pyrite-type MnSe<sub>2</sub> [Pa-3, #205] / r2SCAN / total spin moment per formula unit 0.00 μB
hexagonal Sr<sub>5</sub>Al<sub>5</sub>Si [P-6m2, #187] / r2SCAN / magnetic moment per formula unit 0.00 μB